At the r2SCAN+rVV10 level, tetragonal Ba2CaPd3Bi4 (P-4m2) shows a plasma frequency of 2.77 eV, a Fermi velocity v_F (rms) of 4.31 ×10⁵ m/s, a bulk resistivity × electron mean free path of 29.3 ×10⁻¹⁶ Ω m², a minimum unscreened plasma frequency of 1.52 eV, a ħω_p (max) of 3.21 eV and a ρλ product along the best axis of 22.2 ×10⁻¹⁶ Ω m². According to r²SCAN, La12Ni6Sb (Im-3) has a plasma frequency of 1.91 eV, a Fermi velocity v_F (rms) of 1.79 ×10⁵ m/s and a bulk resistivity × electron mean free path of 27.2 ×10⁻¹⁶ Ω m². At the r²SCAN level, MgPd6In (P-6m2) shows a plasma frequency of 4.06 eV, a Fermi velocity v_F (rms) of 3.24 ×10⁵ m/s, a bulk resistivity × electron mean free path of 11.7 ×10⁻¹⁶ Ω m², a minimum unscreened plasma frequency of 4.06 eV, a ħω_p (max) of 4.07 eV and a ρλ product along the best axis of 10.9 ×10⁻¹⁶ Ω m². According to r²SCAN, orthorhombic YCuAl3 (Pnma) has a plasma frequency of 3.58 eV, a Fermi velocity v_F (rms) of 5.79 ×10⁵ m/s, a bulk resistivity × electron mean free path of 23.1 ×10⁻¹⁶ Ω m², a minimum unscreened plasma frequency of 2.47 eV, a ħω_p (max) of 4.78 eV and a ρλ product along the best axis of 13.5 ×10⁻¹⁶ Ω m². At the r²SCAN level, tetragonal Ba2AgAu3Al4 (P-4m2) shows a plasma frequency of 3.98 eV, a Fermi velocity v_F (rms) of 4.93 ×10⁵ m/s, a bulk resistivity × electron mean free path of 16.6 ×10⁻¹⁶ Ω m², a minimum unscreened plasma frequency of 3.15 eV, a ħω_p (max) of 4.33 eV and a ρλ product along the best axis of 13.2 ×10⁻¹⁶ Ω m². At the r²SCAN level, hexagonal CoPd2Pt6 (P-6m2) shows a plasma frequency of 6.38 eV, a Fermi velocity v_F (rms) of 4.66 ×10⁵ m/s, a bulk resistivity × electron mean free path of 6.71 ×10⁻¹⁶ Ω m², a minimum unscreened plasma frequency of 2.82 eV, a ħω_p (max) of 7.55 eV and a ρλ product along the best axis of 4.87 ×10⁻¹⁶ Ω m². At the r²SCAN level, orthorhombic MgZrPt (Pnma) shows a plasma frequency of 3.11 eV, a Fermi velocity v_F (rms) of 3.35 ×10⁵ m/s, a bulk resistivity × electron mean free path of 19.0 ×10⁻¹⁶ Ω m², a minimum unscreened plasma frequency of 2.99 eV, a ħω_p (max) of 3.31 eV and a ρλ product along the best axis of 16.8 ×10⁻¹⁶ Ω m². According to r²SCAN, monoclinic Sc6As2P3S (C2/m) has a plasma frequency of 3.42 eV, a Fermi velocity v_F (rms) of 7.08 ×10⁵ m/s, a bulk resistivity × electron mean free path of 30.5 ×10⁻¹⁶ Ω m², a minimum unscreened plasma frequency of 3.03 eV, a ħω_p (max) of 3.68 eV and a ρλ product along the best axis of 26.9 ×10⁻¹⁶ Ω m². At the r²SCAN level, Nb2VMn5B2 (P4/mbm) shows a plasma frequency of 2.80 eV, a Fermi velocity v_F (rms) of 2.61 ×10⁵ m/s, a bulk resistivity × electron mean free path of 17.7 ×10⁻¹⁶ Ω m², a minimum unscreened plasma frequency of 1.94 eV, a ħω_p (max) of 3.99 eV and a ρλ product along the best axis of 9.47 ×10⁻¹⁶ Ω m². At the r²SCAN level, orthorhombic BaNi (Cmcm) shows a plasma frequency of 2.08 eV, a Fermi velocity v_F (rms) of 3.42 ×10⁵ m/s, a bulk resistivity × electron mean free path of 41.2 ×10⁻¹⁶ Ω m², a minimum unscreened plasma frequency of 1.79 eV, a ħω_p (max) of 2.34 eV and a ρλ product along the best axis of 30.2 ×10⁻¹⁶ Ω m². At the r²SCAN level, ZnIn3 (P4/mmm) shows a plasma frequency of 9.74 eV, a Fermi velocity v_F (rms) of 14.9 ×10⁵ m/s, a bulk resistivity × electron mean free path of 7.99 ×10⁻¹⁶ Ω m², a minimum unscreened plasma frequency of 9.15 eV, a ħω_p (max) of 10.03 eV and a ρλ product along the best axis of 7.67 ×10⁻¹⁶ Ω m². According to r²SCAN, tetragonal Ta2NbMo (P4/mmm) has a plasma frequency of 7.77 eV, a Fermi velocity v_F (rms) of 6.03 ×10⁵ m/s, a bulk resistivity × electron mean free path of 5.39 ×10⁻¹⁶ Ω m², a minimum unscreened plasma frequency of 7.66 eV, a ħω_p (max) of 7.82 eV and a ρλ product along the best axis of 5.23 ×10⁻¹⁶ Ω m².